{"formula": "Sr3Ag4Ga2", "sg": "C2/m", "xc": "r2SCAN meta-GGA", "mean atoms-in-molecules (AIM) basin volume for Sr [Å^3]": 20.5, "mean atoms-in-molecules (AIM) basin volume for Ag [Å^3]": 29.9, "mean atoms-in-molecules (AIM) basin volume for Ga [Å^3]": 24.9}
{"formula": "(001) SrO2 surface", "sg": "I4/mmm", "case": "outermost layer O, subsurface Sr, from the bulk band edges", "xc": "HSE06 hybrid DFT", "CBM depth below vacuum [eV]": 1.21}
{"formula": "CuGePS", "sg": "R3m", "xc": "r2SCAN meta-GGA", "remark": "may be too low, without LO-TO splitting", "largest phonon frequency in the Brillouin zone [1/cm]": 433}
{"formula": "Pm-3m Ti3InN(100) on P4/mmm Ba2Nb5O9(001), fit 2", "xc": "r²SCAN+rVV10", "interfacial work of separation [J m⁻²]": 1.92, "shortest film–substrate distance [angstrom]": 2.01, "contact potential difference [eV]": 0.553}
{"formula": "VS2", "sg": "P-6m2", "xc": "r²SCAN+rVV10", "dNN(V–S) [angstrom]": 2.36}
{"formula": "Y3Pt4Al4", "sg": "Immm", "xc": "r2SCAN meta-GGA", "elastic tensor component C44 [GPa]": 16.6, "elastic tensor component C55 [GPa]": 20.4, "elastic tensor component C66 [GPa]": 80.5}
{"formula": "NaCe2Ag3S6", "sg": "C2/m", "xc": "r²SCAN shifted to the HSE06 gap", "calculated excess of the optical onset over the energy gap [eV]": 0.07, "E_onset (direct absorption, α = 10/μm) [eV]": 1.65, "coefficient of direct absorption for 589 nm light [per μm]": 31, "ideal solar cell efficiency for a 0.5 μm thick absorber with direct absorption only [%]": 30.7}
{"formula": "Ti2AlC(0001)/CaAgP(10-10) stack", "xc": "r²SCAN+rVV10 with HSE06 band edges", "remark": "this method failed a lab check: a barrier's change between two metals on one substrate", "n-type SBH [eV]": -0.165, "p-type SBH [eV]": 0.307}
{"formula": "(100) BaCaV2O7 surface", "sg": "Pnma", "case": "outermost layer O, subsurface Ba, from the bulk band edges", "xc": "HSE06 hybrid DFT", "VBM depth below vacuum [eV]": 7.51}
{"formula": "BaTi6O12", "sg": "P-1", "xc": "r²SCAN+U", "dNN(Ti–O) [angstrom]": 1.91, "dNN(Ba–O) [angstrom]": 2.76}
{"formula": "MgFe3C", "sg": "R-3m", "xc": "r2SCAN meta-GGA", "modulus of elasticity in shear [GPa]": 88.9, "tensile modulus [GPa]": 220, "Poisson ratio (ν)": 0.24, "crystallographic density Dx [g/cc]": 5.70, "B [GPa]": 139, "Ranganathan–Ostoja-Starzewski anisotropy index": 0.21}
{"formula": "graphene bilayer", "xc": "r²SCAN+rVV10", "remark": "this method failed a lab check: work of separation", "work of adhesion [J m⁻²]": 0.316}
{"formula": "ordered InTe0.5S2.5", "sg": "P-1", "xc": "PET-MAD, harmonic, on a structure that the potential relaxed and DFT didn't", "lowest Γ-point optical phonon frequency from a machine-learned potential (negative if imaginary) [1/cm]": 22, "highest Γ-point phonon frequency without LO-TO splitting (machine-learning potential) [1/cm]": 367, "minimum phonon frequency over cell-doubling q-points with a machine-learned interatomic potential (negative values denote imaginary frequencies) [1/cm]": 10, "most negative phonon frequency (MLIP, 0 if no imaginary modes) [1/cm]": 0, "highest phonon frequency from a machine-learned interatomic potential [1/cm]": 374, "MLIP-predicted mean phonon wavenumber [1/cm]": 182}
{"formula": "Cs3Mo2Br9", "sg": "P6_3/mmc", "xc": "r²SCAN+U+rVV10", "maximum spin moment within an atomic sphere [μ_B]": 2.23, "energy of the lowest competing magnetic order relative to the lowest altermagnetic order [meV per magnetic atom]": -2.7}
{"formula": "C3H14F2N2O13S2U2", "sg": "P2_1", "xc": "HSE06 hybrid DFT", "calculated lowest direct bandgap [eV]": 4.42, "calculated band gap with SOC [eV]": 4.14, "calculated direct gap Eg,dir with spin-orbit coupling included [eV]": 4.16}
{"formula": "Fr2NpF6", "sg": "P-3m1", "xc": "r²SCAN+U", "calculated electronic band gap [eV]": 2.91}
{"formula": "C12H14CdCl4N2", "sg": "P2_1/c", "xc": "r²SCAN+rVV10 shifted to the HSE06 gap", "b-axis refractive index at 589 nm": 1.75, "refractive index at 589 nm approximately along c*": 1.78, "RI at 589 nm (vibration direction 10° from a)": 2.03}
{"formula": "tetragonal SiS2", "sg": "I-42d", "case": "+0.8% biaxial strain in the (001) plane", "xc": "r2SCAN meta-GGA", "lowest zone-center optical phonon frequency (negative if imaginary) [1/cm]": 123.6, "average lattice thermal conductivity at 300 K [W/(m·K)]": 14.95, "κph(300 K) perpendicular to the c axis [W/(m·K)]": 13.70, "c-axis component of the lattice thermal conductivity tensor at 300 K [W/(m·K)]": 17.46, "orientation-averaged phonon thermal conductivity at 300 K for isotopically pure material [W/(m·K)]": 15.23}
{"formula": "K2NaCeF8", "sg": "I-4m2", "xc": "r2SCAN meta-GGA", "μ_0M_s [T]": 0.060, "spin polarization at EF [%]": -100}
{"formula": "BaYSi4", "sg": "Pbam", "xc": "r2SCAN meta-GGA", "Drude plasma energy ħΩ_p [eV]": 2.34, "RMS Fermi velocity [×10⁵ m/s]": 3.38, "bulk resistivity × electron mean free path [×10⁻¹⁶ Ω m²]": 34.2, "ωp,min [eV]": 2.08, "plasma frequency along the direction where it is highest [eV]": 2.49, "ρ × λ (best axis) [×10⁻¹⁶ Ω m²]": 30.8}
{"formula": "1L-PdSe2 contacted by RhTe2", "xc": "r²SCAN+rVV10 with HSE06 band edges", "remark": "this method failed a lab check: a barrier's change between two contacts, against spectra", "n-type SBH [eV]": 1.22, "p-type SBH [eV]": 1.03}
{"formula": "RuRh6Pd", "sg": "P4/mmm", "xc": "r2SCAN meta-GGA", "CIELAB lightness L*": 92, "colour parameter a*": 0.00, "colour coordinate b*": 3, "CIELAB chroma C*": 3}
{"formula": "Ba2SnSe2S2", "sg": "Ama2", "xc": "PBEsol, with HSE06's band energies", "μ_amb [cm²/(V s)]": 20}
{"formula": "TlAuSnTe2", "sg": "P2/c", "xc": "r²SCAN+rVV10", "electronic density of states at the Fermi level N(EF) [per eV per atom]": 0.073}